Within r2SCAN, CsRbGd2O4 in P-6m2 is found to have an energy separation to the next valence band of the same spin of 0.00 eV. B2 MnZn was studied in r2SCAN, where its Im ε_inter at ħω = 0.5 eV equals 21, its Im ε_inter at ħω = 0.75 eV equals 15, its Im ε_inter at ħω = 1 eV equals 13, its Im ε_inter at ħω = 1.25 eV equals 13, its Im ε_inter at ħω = 1.5 eV equals 33 and its Im ε_inter at ħω = 2 eV equals 12. Within r2SCAN, recoil-free γ-ray resonance absorption by tin-119 in Sc4SnCSb in Cmcm is found to have a Sn Mössbauer isomer shift with respect to CaSnO3 or SnO2 of 1.75 mm/s, a QS(Sn) of 0.39 mm/s, a Vzz(Sn) of -4.67 ×10²¹ V/m² and an EFG asymmetry parameter η at the Sn site of 0.02. Within r2SCAN, BaGa12O19 in P63mc is found to have a conduction-band density-of-states effective mass of 0.28 m_e, an effective density of states in the conduction band at 300 K of 3.7e+18 per cm³, an energy separation between the two lowest conduction bands of 0.31 eV, a hole mass of 4.3 m_e, a valence-band density-of-states effective mass of 11 m_e and an effective density of states in the valence band at 300 K of 9.1e+20 per cm³. Tantalum-site niobium in O-Ta glass (28.6 at.% Ta, balance O) (site average, Fermi energy at the valence-band edge, relative to body-centred cubic niobium and tantalum, both bcc) was studied in r2SCAN (remark: the same calculation in HSE06 failed its lab check; a learned potential made the glass), where its formation energy in charge state +1 equals 0.58 eV, its formation energy in charge state 0 equals 0.65 eV, its formation energy in charge state -1 equals 4.10 eV and its formation energy in charge state -2 equals 7.99 eV. CdZn4Se5 in R3m was studied in HSE06, where its Nv*K* for holes (HSE06) equals 1.5, its mh* in the lightest direction (HSE06) equals 0.43 m_e, its minimum vertical separation between the two highest valence bands near the VBM (HSE06) equals 0.15 eV, its assured hole complexity factor calculated with the HSE06 hybrid functional equals 1.5 and its assured HSE06 hole DOS effective mass equals 0.83 m_e. Within r2SCAN, Ca2Cu9Au in Cmmm is found to have a magnetic moment per atom of 0.00 Bohr magnetons per atom. a F-43m BeS(100)/Pnma Sr3SiO(010) stack, coincidence cell 4 was studied in r2SCAN+rVV10, where its W_sep equals 1.52 J/m2, its smallest cross-interface atomic separation equals 1.47 angstrom and its interface dipole barrier equals 0.326 eV. Within r2SCAN, a (001)-oriented K2MgGeSe4 surface in I-42m (10.0 Å thick layer) is found to have a surface energy γ of 0.82 J/m2. Within r2SCAN+rVV10, a R-3m PdCoO2(01-12)/P63mc GaN(0001)A stack is found to have a smallest cross-interface atomic separation of 1.94 angstrom and an interface dipole barrier of -0.454 eV. Within r2SCAN, ZnAl2 in I4/mmm is found to have a mean atoms-in-molecules (AIM) charge on Zn of -0.55 e and a mean atoms-in-molecules (AIM) charge on Al of 0.28 e. Within r2SCAN+rVV10, Bi2WTe5 in P-1 is found to have a magnetic moment per atom of 0.00 Bohr magnetons per atom. the BaTi0.5Ge0.5O3/LaGa0.5In0.5O3 heterojunction (substrate: LaScO3(001)) was studied in a dielectric-dependent hybrid with spin–orbit coupling (remark: this method failed a lab check: barrier for electrons), where its conduction band offset (second layer relative to the first layer) equals 1.033 eV. MgGaAlTe4 in I-4 (at a temperature of 600 K) was studied in r2SCAN+rVV10, where its median free path ℓ of the phonons that carry heat equals 40 nm, its median group velocity of heat-carrying phonons equals 1.8 km s⁻¹ and its median relaxation time τ of the heat carriers equals 20 ps. In experiments on CuSeO4·5H2O (P-1), the density is 2.56 g/cm³ (triclinic, 298 K). CuSeO4·5H2O in P-1 was studied in r2SCAN+rVV10, where its shear modulus G equals 15.8 GPa, its elastic modulus (E) equals 41.6 GPa, its Poisson ratio (ν) equals 0.32, its theoretical density equals 2.70 g/cm^3, its bulk modulus of elasticity equals 36.3 GPa and its universal anisotropic index equals 0.70. a (0001)-oriented Mg3Sb2 surface in P-3m1 (terminated by Mg over Sb) was studied in r2SCAN+rVV10, where its surface energy γ equals 0.70 J/m2. Ba2ZrVO6 in I4/mmm was studied in r2SCAN+U, where its maximum phonon frequency equals 777 1/cm, its phonon band center equals 301 1/cm, its Debye temperature ΘD based on the mean phonon frequency ⟨ω⟩ equals 577 K, its width of the widest forbidden frequency range between phonon bands equals 111 1/cm, its vibrational energy at 0 K equals 55.9 meV atom⁻¹ and its specific heat at constant volume at 298 K equals 0.399 J/(g K). Within r2SCAN, L12 TiZn3 in Pm-3m is found to have a formation enthalpy of -0.22 eV/atom. WTi5Al2 in P-4m2 was studied in r2SCAN, where its formation enthalpy equals -0.21 eV/atom. K2Mg2ZnO4 in C2/c (ion: Mn2+, site: Mg) was studied in r2SCAN+U, scaled to measurement (remark: relaxed in a mixed state, so perhaps too high), where its photoluminescence (PL) emission energy of divalent manganese from r2SCAN with a Hubbard U correction equals 2.29 eV. Ir7Si in Fm-3m was studied in r2SCAN, where its R(450 nm) equals 69 %, its R(550 nm) equals 67 %, its R(633 nm) equals 67 % and its R(650 nm) equals 67 %. SrZrO3/KTaO3 on CaZrO3(001) was studied in a dielectric-dependent hybrid with spin–orbit coupling, where its valence band offset (first layer relative to the second layer) equals -0.320 eV, its computed band gap Eg of the first layer equals 5.867 eV and its computed band gap Eg of the second layer equals 3.732 eV. Within r2SCAN+rVV10, a Pnma GeSe(100)/R-3m Bi2Te3(0001) stack is found to have a W_sep of 0.33 J/m2 and a smallest cross-interface atomic separation of 3.34 angstrom. Within r2SCAN+rVV10, C8H4ClN2OTl in P21/c is found to have a shear modulus G of 6.2 GPa, an elastic modulus (E) of 16.3 GPa, a Poisson ratio (ν) of 0.31, a theoretical density of 3.05 g/cm^3, a bulk modulus of elasticity of 13.6 GPa and a universal anisotropic index of 1.7. Experiment gives EuBr2 (tetragonal, P4/n) a formation enthalpy of -745 kJ/mol. Within r2SCAN+rVV10, EuBr2 in P-3m1 is found to have a formation enthalpy of -2.27 eV/atom. Hg3VO2F6 in C2/m was studied in r2SCAN+U+rVV10, where its electron effective mass equals 0.51 m_e. Within PBEsol, Mn2FeCo4Ni5 in Pmm2 (+3% biaxial strain in the (001) plane, other dimensions held) (remark: doubtful) is found to have an E(ε) − E(0) of 24.05 meV atom⁻¹. An aluminum-on-tellurium antisite defect in BaAl2Te4 in P4/nbm (growth conditions giving the lowest defect formation energy) was studied in r2SCAN+rVV10 with HSE06 band edges (remark: further charges may be stable), where its charge-state +1 formation energy (EF at the VB maximum) equals 1.75 eV, its charge-state 0 formation energy (EF at the VB maximum) equals 3.07 eV, its charge-state -1 formation energy (EF at the VB maximum) equals 5.01 eV and its charge-state -2 formation energy (EF at the VB maximum) equals 7.28 eV. Within r2SCAN, YZr2Cu6 in P6/mmm is found to have a bulk modulus B0 of 111 GPa. Within r2SCAN+rVV10, FeC6O2N6H8 in C2/m is found to have a maximum integrated spin magnetization within an atomic sphere of 3.47 μ_B. Fe2Ge3O8 in C2/m (at a temperature of 300 K) was studied in r2SCAN+U, where its lattice contribution to the thermal conductivity parallel to a equals 12 W/m·K, its κ_lat (b axis) equals 13 W/m·K and its lattice thermal conductivity along the c axis equals 18 W/m·K. Within r2SCAN shifted to the HSE06 gap with spin–orbit coupling, PbMg(SO4)2 in C2/m is found to have a lowest photon energy with direct absorption coefficient α_dir ≥ 1 μm⁻¹ of 5.58 eV, a computed optical absorption onset relative to Eg of 0.15 eV, a lowest photon energy with direct absorption coefficient α_dir ≥ 10 μm⁻¹ of 5.70 eV, a direct absorption coefficient at 589 nm of 0.00 per μm and a limiting efficiency of a 0.5-micrometre-thick solar cell based on the direct absorption spectrum of 0.0 %.